ZnFeLu₂O₆ [R3̄] | DFT-r2SCAN (remark: doubtful) | minimum optical phonon frequency ω_min at the Γ point (imaginary modes negative): -40.87 cm-1
RhAlO₃ [P6₃/mmc], (0001) facet, terminated by a half layer of AlO over O, from the bulk band edges | DFT-HSE06 | E_vac − E_VBM: 7.2 eV
stannite SnCdAg₂Se₄ | r2SCAN+rVV10 | average partial charge on silver by Bader partitioning: 0.32 e | average partial charge on cadmium by Bader partitioning: 0.81 e | average partial charge on tin by Bader partitioning: 1.28 e | average partial charge on selenium by Bader partitioning: -0.69 e
InHf₃O [Cmcm], (021) facet | DFT-r2SCAN | γ_surf: 1.5 J m-2
Pb₂Rb₂AsP [P3m1] | r2SCAN shifted to the HSE06 gap + SOC | calculated absorption edge offset above Eg: 0.08 eV | optical absorption edge at 10 μm⁻¹ (direct transitions only): 1.66 eV | optical absorption coefficient for vertical transitions at a wavelength of 589 nm: 22 per μm | ideal solar conversion efficiency of a 0.5 micron thick PV cell without phonon-assisted absorption: 16.8 %
PtNb₁₄Ti [Cmmm] | DFT-r2SCAN | orbital-resolved DOS at EF for Ti 3d (eV⁻¹ per Ti atom): 1.62 | orbital-resolved DOS at EF for Nb 4d (eV⁻¹ per Nb atom): 0.97 | orbital-resolved DOS at EF for Pt 5d (eV⁻¹ per Pt atom): 0.26
Pd₂BaSi [Pnma] | DFT-r2SCAN | CIE L*: 74 | a* coordinate in CIELAB color space: 4 | CIE 1976 b* coordinate: 8 | C* value in CIELAB color space: 9
SnInPd₄Sr₂ [P3̄m1] | DFT-r2SCAN | 11 component of the elastic stiffness tensor in Voigt notation: 132 GPa | 12 component of the elastic stiffness tensor in Voigt notation: 59.2 GPa | 13 component of the elastic stiffness tensor in Voigt notation: 23.7 GPa | 33 component of the elastic stiffness tensor in Voigt notation: 60.2 GPa | 44 component of the elastic stiffness tensor in Voigt notation: 16.5 GPa | 14 component of the elastic stiffness tensor in Voigt notation: 0.6 GPa